First-principles data

InScAl3N5 (R3m), +2.4% strain applied along the [0001] axis by DFT (PBEsol) -> mean atomic volume 12.3 Å3/atom
ordered InSb0.5P0.5 (I-42d), electrons in the conduction band by r2SCAN+SOC (remark: The undoped crystal's own electrons and holes change the coefficient by 10 μV/K or more up to 10¹⁸ per cm³ at 900 K, and the second set's often at heavier doping and lower temperature too. Those values hang on the gap, and on giving electrons and holes the same relaxation time. r2SCAN usually makes a gap too narrow. HSE06 gives these bands a gap of 0.69 eV) -> highest power factor normalised by the relaxation time at 600 K with a Seebeck coefficient of magnitude no less than 100 microvolts per K 2.0 ×10¹⁰ W/(m K² s), highest power factor normalised by the relaxation time at 900 K with a Seebeck coefficient of magnitude no less than 100 microvolts per K 4.6 ×10¹⁰ W/(m K² s)
Y3Mg3Ir2Ga (P-62m) by DFT (r2SCAN) -> CIELAB lightness 81, colour parameter a* 1, CIE b* 0.00, chroma in the CIE L*a*b* colour space 1
Ba2Pd6GeB (R-3m) by DFT (r2SCAN) -> second-order elastic constant C11 125 GPa, second-order elastic constant C12 76.9 GPa, second-order elastic constant C13 86.7 GPa, second-order elastic constant C33 135 GPa, second-order elastic constant C44 25.3 GPa, second-order elastic constant C14 -7.7 GPa
C6H18Cl4P2Si (P2_1/c) by HSE06+D3 -> minimum first-shell coordination distance d_min of H 1.087 Å, d_max from H to its first coordination shell 1.092 Å
CaPb (P4/mmm) by DFT (r2SCAN) -> reflectance at 450 nm 36 %, reflectance at 550 nm 65 %, reflectance at 633 nm 73 %, reflectance at 650 nm 73 %
La3AgN3 (P4/mmm) by DFT (r2SCAN) (remark: metallic, and in good metals electrons carry most of the heat) -> electron thermal conductivity ke at 300 K (WF law) 20 W/(m K), Pugh's ductility index (B/G) 1.91, longitudinal sound velocity 5.24 km s⁻¹, S-wave velocity VS 2.91 km s⁻¹, average sound speed v_avg 3.24 km s⁻¹, Debye characteristic temperature 364 K, minimum lattice thermal conductivity 0.88 W/(m K)
Na5H4F(110) surface (C2/m), 9.5 Å thick layer by HISS -> calculated band-gap energy 4.11 eV
Rb2UOs3O12 (C2) by DFT (r2SCAN) -> nearest-neighbour bond length d(Os–O) 1.87 Å, nearest-neighbour bond length d(U–O) 2.07 Å, nearest-neighbour bond length d(Rb–O) 3.07 Å
TiSe2Br2 (C2/m) by r2SCAN+rVV10 -> reciprocal of the direction-averaged inverse hole effective mass 2.284 m0
ThMn2Si2 (I4/mmm) by DFT (r2SCAN) -> bulk modulus B0 106 GPa
Hf3SiO8 (I-42m), point defect Si_i, optimal growth conditions for forming the defect by r2SCAN with HSE06 band edges -> energy of formation for net charge +4 with the electron chemical potential at the VBM -10.71 eV, energy of formation for net charge +3 with the electron chemical potential at the VBM -5.54 eV, energy of formation for net charge +2 with the electron chemical potential at the VBM -1.95 eV, energy of formation for net charge +1 with the electron chemical potential at the VBM 3.16 eV, energy of formation for net charge 0 with the electron chemical potential at the VBM 7.05 eV, energy of formation for net charge -1 with the electron chemical potential at the VBM 11.62 eV
Tb3NS3 (Pnma) by hybrid DFT (HSE06) (remark: 4f levels left out) -> calculated band-gap energy 2.22 eV
RbCu2S3 (Cmcm) by DFT (r2SCAN) -> mean atomic volume 21.9 Å3/atom
ordered Si0.5Ge0.1Sn0.4 (I-4m2), 4 GPa by SCAN -> mean atomic volume 24.7 Å3/atom
PbZrF6 (Cmme), electrons in the conduction band by HSE06+SOC -> largest ratio of power factor to scattering time at 300 K 20 ×10¹⁰ W/(m K² s), largest ratio of power factor to scattering time at 600 K 31 ×10¹⁰ W/(m K² s), largest ratio of power factor to scattering time at 900 K 36 ×10¹⁰ W/(m K² s)